Calculated properties

compound, space group, functional, result
β-BiI, C2/m, LDA, volume of the conventional unit cell 610.4 Å³; number of atoms in the cell 16
Ti3SnC, "Pm-3m, No. 221", r²SCAN, unit cell volume (5 atoms) 75.70 Å³
Hf2TiTe6, "C2/m, No. 12", rev-vdW-DF2, conventional cell volume (18 atoms) 517.7 Å³
K2BiPuS4, "P2/m, No. 10", r2SCAN+rVV10, conventional cell volume 214.6 Å³; number of formula units Z 1
copper(II) nitrate (Cu(NO3)2), "I41/a, No. 88", r2SCAN+U+rVV10, cell volume 1051 Å³; number of atoms in the cell 72
PdAuIn, "Imma, No. 74", PET-OMat-S (machine-learned potential), volume of the conventional unit cell 257.4 Å³; number of atoms in the cell 12; volume per atom 21.45 Å³
copper dialuminide (CuAl2), "I4/mmm, No. 139", PBEsol, unit cell volume (Z = 2) 86.06 Å³
CsBiGeS4, P21/c, revTPSS, conventional cell volume (Z = 4) 818.2 Å³; volume per atom 29.22 Å³
Na4SnO3, Cc, r2SCAN+rVV10, unit cell volume 520.6 Å³; number of formula units Z 4; volume per atom 16.27 Å³
Ta4Sn, C2/m, r²SCAN, volume of the conventional unit cell 187.2 Å³; number of atoms in the cell 10; volume per atom 18.72 Å³
Ca3Ga4Ge6, "C2/m, No. 12", r²SCAN, unit cell volume (Z = 4) 1107 Å³; volume per atom 21.28 Å³
BaRuAs, "P4/nmm, No. 129", r²SCAN, volume of the conventional unit cell 175.2 Å³; number of atoms in the cell 6
SrLaRu2Sn2, "P4mm, No. 99", r²SCAN, conventional cell volume 154.8 Å³; number of formula units Z 1; volume per atom 25.80 Å³
Ca2PdPt, P4/mmm, r²SCAN, unit cell volume (4 atoms) 84.28 Å³; volume per atom 21.07 Å³
Mo6PtAl, "P-4m2, No. 115", EAM (force field), unit cell volume (16 atoms) 259.7 Å³
SrPt2As2, P4/nmm, PBEsol, unit cell volume (Z = 2) 195.9 Å³
Lu6TeO12, "R-3, No. 148", PBEsol, cell volume (hexagonal axes) 724.6 Å³; number of formula units Z 3
ScCdSi, "P-6m2, No. 187", PBEsol, cell volume 109.4 Å³; number of atoms in the cell 6; volume per atom 18.23 Å³
Ba2Zn4AlGaCd2, "Amm2, No. 38", r²SCAN, volume of the unit cell 474.5 Å³; number of formula units Z 2
Ag14In6Ga7IrO28, P-3, r2SCANh, volume of the conventional unit cell 733.6 Å³; number of formula units Z 1
W2MoS6, "Cm, No. 8", PBE+D3(BJ), cell volume 311.3 Å³; number of atoms in the cell 18; volume per atom 17.29 Å³
Sr2ZrTiO6, "P4/mmm, No. 123", PBEsol, cell volume 130.3 Å³; number of formula units Z 1; volume per atom 13.03 Å³
Rh3P2, "P-4m2, No. 115", r²SCAN, unit cell volume 69.40 Å³; number of atoms in the cell 5
Sn3GeSe4, Cm, rVV10, cell volume V 521.9 Å³; number of atoms in the cell 16
Na2TaNbO6, R3, revPBE, volume of the conventional unit cell (hexagonal axes) 377.4 Å³; number of formula units Z 3
Ti2SnSiO8, "I-4m2, No. 119", SevenNet-0+D3(BJ) (machine-learned potential), conventional cell volume 262.6 Å³; number of formula units Z 2
Cu4Hg2SnPbSe8, "Imm2, No. 44", r²SCAN, conventional cell volume (32 atoms) 809.6 Å³
CaCo2(P2O7)2, "P1, No. 1", r2SCAN+U, unit cell volume (Z = 1) 248.2 Å³
rock-salt SnS, Fm-3m, r2SCAN+SOC, unit cell volume (8 atoms) 194.7 Å³
Mn7Fe, Im-3m, r²SCAN, unit cell volume (16 atoms) 219.2 Å³
Hg3BiClI2, "Pm, No. 6", SCAN+rVV10, cell volume V (7 atoms) 251.0 Å³; volume per atom 35.86 Å³
B2 cobalt aluminide, -, PBE, unit cell volume 23.31 Å³; number of formula units Z 1; volume per atom 11.66 Å³